Simulation summary

With r2SCAN+rVV10, we obtain for InSn2Sb (No. 160) (remark: 39% if the elements aren't told apart) a relative area of the most exposed facet family in the Wulff construction of 26 %.
Calculations on Na3Cd4F12 (No. 204) with r²SCAN yield a nearest-neighbour Cd–F distance of 2.19 angstrom and a nearest-neighbour Na–F distance of 2.26 angstrom.
Calculations on digallium pentatelluride (No. 9) with r2SCAN+rVV10 and r2SCAN yield a mean LO phonon frequency ωLO of 13 meV.
Calculations on electrons in BaO2 (C2/c) with r2SCAN + SOC yield a peak τ-scaled power factor σS²/τ at 600 K under the constraint abs(S) ≥ 100 μV K⁻¹ of 31 ×10¹⁰ W/(m K² s).
With r2SCAN+rVV10, we obtain for Hg3CdSe4 (No. 121) a DOS at EF with SOC of 0.00 per eV per atom.
Calculations on YWN3 (P21/m) with r²SCAN yield a hydrostatic pressure coefficient of the energy gap of -49.5 meV/GPa, a calculated dE_g/d ln V of 4.75 eV, a calculated direct-gap volume deformation potential aV of 4.86 eV and a bulk modulus B of 95.9 GPa.
Calculations on a tellurium monovacancy in Ag6W3O8(TeO3)4 (No. 15) (8f position, fractional coordinates 0.23, 0.37, 0.65, with the compound's decomposition products as reservoirs) with r2SCAN with HSE06 band edges yield a defect formation enthalpy with the Fermi energy at midgap of 1.04 eV.
Calculations on MgPd5Zn4 (No. 123) with r²SCAN yield an electric field gradient (EFG) Vzz at magnesium nuclei of -0.66 ×10²¹ V/m², an EFG asymmetry parameter η at the Mg site of 0.00, a Mg quadrupolar coupling magnitude of 3.16 MHz and a highest Mg NQR frequency of 0.948 MHz.
Calculations on BaCe(PO4)2 (C2) with r²SCAN yield an average atomic basin volume of barium from Bader analysis of 24.6 Å3, an average atomic basin volume of cerium from Bader analysis of 15.3 Å3, an average atomic basin volume of phosphorus from Bader analysis of 2.8 Å3 and an average atomic basin volume of oxygen from Bader analysis of 15.6 Å3.
With r²SCAN, we obtain for Ce2AsON (No. 156) an energy above the ground-state hull of 0.0 meV atom⁻¹, a cohesive energy of 5.95 eV atom⁻¹ and a mass density of 6.91 g cm⁻³.
With r2SCAN+rVV10, we obtain for C8H6N2S6 (No. 14) an electron DOS mass mde of 1.2 m_e, a CB effective density of states at 300 K of 3.2e+19 cm^-3, an energy distance from the lowest conduction band to the next of 0.34 eV, a mh of 1.4 m_e, a hole DOS mass mdh of 1.9 m_e and an effective valence band density of states (300 K) of 6.6e+19 cm^-3.
With r²SCAN, we obtain for Sr3HfTi2O9 (P-3m1) a shear modulus of 113 GPa, a Young's modulus of 282 GPa, a Poisson's ratio of 0.24, a mass density of 6.00 g cm⁻³, a bulk modulus B of 182 GPa and an A^U of 0.04.
With r²SCAN, we obtain for KBiP4O12 (No. 14) a C11 of 89.0 GPa, a C12 of 46.4 GPa, a C13 of 33.6 GPa, a C22 of 95.3 GPa, a C23 of 48.3 GPa and a C33 of 92.3 GPa.
Calculations on the sulfur self-interstitial in Rb2Hg3S4 (No. 72) with HSE06 yield a (2+/0) defect level above the top of the valence band of 0.92 eV, a (2+/0) defect level below the bottom of the conduction band of 1.80 eV, a (0/2-) defect level above the top of the valence band of 2.58 eV and a (0/2-) defect level below the bottom of the conduction band of 0.15 eV.
With r2SCAN+rVV10, we obtain for a cubic GaAs (110)/cubic Ge (110) junction a W_sep of 2.10 J/m², a smallest cross-interface atomic separation of 2.44 angstrom and an interfacial dipole energy of -0.143 eV.
With r2SCAN+rVV10, we obtain for C9H11NO6S (No. 2) a C44 of 12.2 GPa, a C55 of 4.3 GPa, a C66 of 5.8 GPa, a C14 of -0.9 GPa, a C15 of -0.4 GPa and a C16 of 0.0 GPa.
With r2SCAN+rVV10, we obtain for ZrOF2 (Pca21) an average partial charge on zirconium by Bader partitioning of 2.80 e, an average partial charge on oxygen by Bader partitioning of -1.32 e and an average partial charge on fluorine by Bader partitioning of -0.74 e.
Calculations on CuAl2 on 4H-SiC(0001) with r²SCAN yield an interfacial energy of 1.45 J/m².
Calculations on LaIr4In6 (No. 121) with r²SCAN yield a dip position in the reflection spectrum of 430 nm and a reflectance at the local minimum of the reflection spectrum of 39 %.
With r²SCAN, we obtain for CaYAu2Ga4 (No. 38) a C11 of 140 GPa, a C12 of 73.3 GPa, a C13 of 39.9 GPa, a C22 of 165 GPa, a C23 of 48.9 GPa and a C33 of 177 GPa.
Calculations on HfZr2O (Pnna) with r²SCAN yield a C11 of 274 GPa, a C12 of 81.5 GPa, a C13 of 79.6 GPa, a C22 of 279 GPa, a C23 of 85.6 GPa and a C33 of 266 GPa.
With r²SCAN, we obtain for a neutral copper monovacancy in Ca3CuIrO6 (No. 15) (μ_Cu at the Cu-rich limit) a defect formation energy (no ionic relaxation) of 1.89 eV and a variation of the total magnetic moment of 1 Bohr magnetons.
Calculations on a lanthanum monovacancy in La4SiO8 (No. 62) (growth environment most conducive to this defect, lattice site 4c (0.22, 0.25, 0.03)) with r2SCAN with HSE06 band edges yield a ΔEf(q = +1) with the Fermi energy at the VBM of 3.55 eV, a ΔEf(q = 0) with the Fermi energy at the VBM of 4.57 eV, a ΔEf(q = -2) with the Fermi energy at the VBM of 7.49 eV and a ΔEf(q = -3) with the Fermi energy at the VBM of 9.05 eV.
With r2SCAN+rVV10, we obtain for Pd2S (No. 74) a net spin moment of 0.00 μB/atom.
With r²SCAN, we obtain for Cd5S4Te (No. 82) an electron effective mass m* of 0.13 m_e.
With WC, we obtain for CsTlK2I4 (No. 10) (remark: doubtful) a directionally averaged hole effective mass (harmonic mean) of 2.418 m_e.
With G₀W₀@r2SCAN, with the vacuum from r2SCAN, we obtain for the pyrochlore cadmium pyroantimonate(211) surface an EA (G0W0, most stable surface) of 5.62 eV and a surface G₀W₀ ionization energy (IE) of the lowest-energy facet of 8.29 eV.
With r²SCAN, we obtain for Ca2Au3Ga (No. 69) a ΔHf of -0.74 eV atom⁻¹.
Calculations on Mg on Ga's site in GaF3 (R-3c) with r2SCAN with HSE06 band edges (remark: further charges may be stable) yield an emission bandwidth at 300 K for electron capture by a center of charge 0 of 0.88 eV.
Calculations on Lu2S2Te (No. 71) with PBEsol (remark: without LO-TO splitting) yield an ω_max(Γ) of 318 1/cm.
With r²SCAN, we obtain for CoIr3 (Pmm2) a d(log moment)/d(log volume) of 0.77 and a bulk modulus B of 325 GPa.
With r²SCAN, we obtain for Ba3ZnSb2O9 (No. 164) an average partial charge on barium by Bader partitioning of 1.59 e, an average partial charge on zinc by Bader partitioning of 1.43 e, an average partial charge on antimony by Bader partitioning of 3.00 e and an average partial charge on oxygen by Bader partitioning of -1.36 e.